Calculated properties

NpCuTl2Cl8 (P2/m) by r²SCAN+rVV10 shifted to the HSE06 gap → calculated onset above band gap 0.10 eV, onset of direct absorption at 10 per μm 3.16 eV, direct absorption at 589 nm 2.6 per μm, efficiency of an ideal solar cell 0.5 μm thick by direct absorption 23.9 %
Sn(100) on LaScO3(001) by r²SCAN+rVV10 with HSE06 band edges (remark: this method failed a lab check: a barrier's change between two metals on one substrate) → electron barrier 2.46 eV, hole barrier 3.38 eV
Ga11In17Ag (Cm) by DFT (r2SCAN) → energy of formation 0.05 eV per atom
InPtEr (P-62m) by DFT (r2SCAN) → energy of formation -1.14 eV per atom
AlNiY3S7 (P6_3) by DFT (r2SCAN) → mean spins with what they induce (Ni) 1.91 μB
zinc tin phosphide (ZnSnP2) (P-4m2), n-type conduction by r²SCAN with spin–orbit coupling (remark: The undoped crystal's own electrons and holes change the coefficient by 10 μV/K or more up to 10¹⁸ per cm³ at 900 K, and the second set's often at heavier doping and lower temperature too. Those values hang on the gap, and on giving electrons and holes the same relaxation time. r2SCAN usually makes a gap too narrow. HSE06 gives these bands a gap of 1.27 eV) → Seebeck coefficient at 900 K (doping 1e+18 per cm³) -473 μV/K, Seebeck coefficient at 900 K (doping 1e+19 per cm³) -325 μV/K, Seebeck coefficient at 900 K (doping 1e+20 per cm³) -159 μV/K
Pd8Sb (I4/mmm) by r²SCAN+DMFT at 600 K with a fixed double counting → magnetic ions' share of the states at the poorer edge of the gap by DMFT, taken as 0 if there is no gap or a wide band sets it 0.00 %
CdI2-type vanadium diiodide(0001) surface, top layer I, then V by r²SCAN+U+rVV10 → outer atoms move out from slab middle (I) 0.02 Å
C12H8Br2N2O2Ru (Pc) by r²SCAN+rVV10 → field gradient Vzz (Ru) 12.4 ×10²¹ V/m², field gradient's asymmetry (Ru) 0.15, quadrupole coupling size (Ru) 138 MHz, highest NQR line (Ru) 41.2 MHz
SrGe3 (P6_3/mmc) by DFT (r2SCAN) → net moment 0.00 μB per atom
BiAc2Tl3S6 (C2/m) by r²SCAN+rVV10 → electron mass (at 2° from [10−1]) 0.15 m_e, electron mass (at 4° from [101]) 0.46 m_e, electron mass (along b) 0.62 m_e
magnesium sulfide (MgS) (R3m), p-type carriers by r²SCAN with spin–orbit coupling → Seebeck coefficient at 300 K (doping 1e+18 per cm³) 597 μV/K, Seebeck coefficient at 300 K (doping 1e+19 per cm³) 401 μV/K, Seebeck coefficient at 300 K (doping 1e+20 per cm³) 223 μV/K, Seebeck coefficient at 300 K (doping 1e+21 per cm³) 109 μV/K